Computed values

compound; space group; theory; remark; result
Mo2GaC MAX phase; P63/mmc; r2SCAN; -; total magnetic moment per formula unit 0.00 μB
orthorhombic Ba6BiP3; Pmn2_1; r²SCAN+rVV10; -; net magnetic moment 0.00 μB/formula unit
orthorhombic TlCr5O8; Pmna; r2SCAN; another spin order may be lower; total spin moment per formula unit 16.98 μB
tetragonal BaPaW2N6; P4/mmm; r²SCAN+rVV10; -; net magnetic moment 0.00 μB per formula unit